{"formula": "Pd6As2Se", "sg": "C2/m", "xc": "r2SCAN", "spectral extent of optical hyperbolicity [eV]": 0.00, "mean ε2 over 800–2500 nm (interband only, no Drude term)": 40}
{"formula": "tetragonal Zn₂Rh₂Mg", "sg": "P4/mbm", "xc": "r2SCAN", "spectral extent of optical hyperbolicity [eV]": 0.00, "mean ε2 over 800–2500 nm (interband only, no Drude term)": 41}
{"formula": "monoclinic Al₂GaZnAg", "sg": "P2₁/m", "xc": "r2SCAN", "spectral extent of optical hyperbolicity [eV]": 0.00, "mean ε2 over 800–2500 nm (interband only, no Drude term)": 87}
{"formula": "Pd4ZnAl3", "sg": "R-3m", "xc": "r2SCAN", "spectral extent of optical hyperbolicity [eV]": 0.00, "mean ε2 over 800–2500 nm (interband only, no Drude term)": 4.2}
{"formula": "LaZn3", "sg": "R-3m", "xc": "r2SCAN", "spectral extent of optical hyperbolicity [eV]": 0.00, "mean ε2 over 800–2500 nm (interband only, no Drude term)": 51}
{"formula": "tetragonal BiSn₄Sb₅", "sg": "I4/mmm", "xc": "r2SCAN+rVV10", "spectral extent of optical hyperbolicity [eV]": 0.00, "mean ε2 over 800–2500 nm (interband only, no Drude term)": 62}
{"formula": "monoclinic Pt₂BaAs₂", "sg": "P2₁/m", "xc": "r2SCAN", "spectral extent of optical hyperbolicity [eV]": 0.00, "mean ε2 over 800–2500 nm (interband only, no Drude term)": 24}
{"formula": "tetragonal ordered Mg₀.₅Zn₀.₅Rh", "sg": "P4/mmm", "xc": "r2SCAN", "spectral extent of optical hyperbolicity [eV]": 0.00, "mean ε2 over 800–2500 nm (interband only, no Drude term)": 22}
{"formula": "orthorhombic TaBi₂YO₈", "sg": "Cmmm", "xc": "r2SCAN", "spectral extent of optical hyperbolicity [eV]": 0.67, "mean ε2 over 800–2500 nm (interband only, no Drude term)": 3.7}
{"formula": "Sc3Pd2In3", "sg": "P-62m", "xc": "r2SCAN", "spectral extent of optical hyperbolicity [eV]": 0.00, "mean ε2 over 800–2500 nm (interband only, no Drude term)": 38}
{"formula": "tetragonal PdRh₂Mg₂Sc₅", "sg": "P4/mbm", "xc": "r2SCAN", "spectral extent of optical hyperbolicity [eV]": 0.00, "mean ε2 over 800–2500 nm (interband only, no Drude term)": 37}
{"formula": "orthorhombic Ga₂CaSr₂Ge₂", "sg": "Immm", "xc": "r2SCAN", "spectral extent of optical hyperbolicity [eV]": 0.48, "mean ε2 over 800–2500 nm (interband only, no Drude term)": 8.1}